DFT results

TaVO₄ [P2₁/c, No. 14] was studied in r2SCAN+D3(BJ) (remark: other calculations of this phase find no net moment), where its net moment per formula unit equals 2.00 μB.
Within DFT-r2SCAN, Au₃Pt₉Zr₉Y₃Sb₁₄As₂ [R3, No. 146] is found to have a net moment per formula unit of 0.00 μB.
Mg₇Ag₁₆TeO₃₂ [I4̄, No. 82] was studied in DFT-PBEsol, where its net moment equals 0.00 μB/formula unit.
Within optPBE-vdW, AgNiPt₂ [P4/mmm, No. 123] is found to have a magnetic moment of 1.25 μB per formula unit.